At the LDA level, the Au-In-Sn compound Au$_{6}$InSn in No. 47 (remark: doubtful: it includes the strain energy of another functional's geometry) shows an energy difference ΔE with respect to the I4/mmm ordered configuration of 5.865 meV atom⁻¹.